| formula | symmetry | method | result |
|---|---|---|---|
| Ba2CuO3 | #71 | PET-OMat-S (machine-learned potential) | unit cell volume (12 atoms) 211.6 Å³; volume per atom 17.63 Å³ |
| Ca3Cu3Ga6Sn2Si | #5 | PET-OMAD-S (machine-learned potential) | unit cell volume (30 atoms) 577.2 Å³; volume per atom 19.24 Å³ |